Computed values

According to CCSD(T) embedded in RPA+, Asᵢ diffusion in wurtzite gallium nitride (charge state +3) (remark: this method missed its lab check) has a migration barrier in the (0 0 1) plane of 1.15 eV.
At the r2SCAN level, Cᵢ diffusion in tetragonal STO [I4/mcm] (charge state +4) shows a migration barrier in all three dimensions of 2.12 eV.
At the RPA+ on HSE06's orbitals level, Heᵢ diffusion in ordered zinc-blende Si₀.₅Ge₀.₅ (charge state 0) shows a migration energy for three-dimensional diffusion of 0.72 eV.
At the HSE06 on a learned potential's paths level, Va_Zn migration in ordered ZnSe₀.₈₇₅S₀.₁₂₅ [F4̄3m] (ion charge: 2, path: the easiest) shows an activation barrier for hopping of 1.15 eV.
According to RPA+ on HSE06's orbitals, Sr migration by the vacancy mechanism in HfO2 (polar orthorhombic, on Hf's site, paired with a vacancy of Hf, charge -6) (remark: this method missed its lab check) has an energy barrier to migration along [0 0 1] of 2.98 eV.
According to HSE06, Oᵢ diffusion in zinc-blende gallium arsenide (charge state 0) has a migration energy for three-dimensional diffusion of 1.79 eV.
At the HSE06 level, Niᵢ diffusion in zinc-blende ZnS [F4̄3m] (charge state 0) shows a migration barrier in all three dimensions of 0.72 eV.
According to CCSD(T) embedded in RPA+, Clᵢ diffusion in β-gallium(III) oxide (charge state +1) (remark: this method missed its lab check) has an energy barrier to migration along [0 1 0] of 0.32 eV.
At the r2SCAN on a learned potential's paths level, Va_B migration in FeB-type manganese monoboride [Pnma] (path: the easiest) shows an activation barrier for hopping of 1.13 eV.
At the r2SCAN level, Agᵢ diffusion in rutile titanium dioxide (charge state +2, unpaired electrons: 1) (remark: The test that the top is a first-order saddle didn't settle; this method missed its lab check) shows an energy barrier to migration along [0 0 1] of 0.44 eV.
At the RPA+ on HSE06's orbitals level, Nᵢ diffusion in rhombohedral yttrium oxyfluoride (charge state -3) (remark: In r2SCAN a form with the displaced host atom further from the guest, or the host further rearranged, lies up to 0.5 eV below the lowest compact form; In r2SCAN the search met a form with two or more host atoms on other elements' sites, 1.3 eV under the path's top; this method missed its lab check) shows a migration barrier in the (0 0 1) plane of 2.31 eV.
At the r2SCAN level, Asᵢ diffusion in β-silicon nitride (charge state +1) (remark: this method missed its lab check) shows an energy barrier to migration along [0 0 1] of 0.01 eV.
At the HSE06 level, Sᵢ diffusion in hexagonal boron nitride [P6₃/mmc] (charge state -2) shows a migration barrier in the (0 0 1) plane of 1.07 eV.
According to r2SCAN, Bᵢ diffusion in zinc-blende aluminum arsenide [F4̄3m] (charge state +1) has a migration barrier in all three dimensions of 0.33 eV.
At the RPA+ on r2SCAN's orbitals level, N migration by the interstitial mechanism in SnO2 (rutile, charge +1, unpaired electrons: 2) (remark: If the spin changes on the way, to 0 unpaired electrons, the barrier in r2SCAN could be as low as 1.06 eV; If the spin changes on the way, to 0 unpaired electrons, the barrier in HSE06 could be as low as 1.03 eV; this method missed its lab check) shows an energy barrier to migration along [1 1̄ 0] of 1.25 eV.
According to HSE06, Snᵢ diffusion in wurtzite zinc oxide (charge state +2) (remark: this method missed its lab check) has a migration barrier in the (0 0 1) plane of 1.08 eV.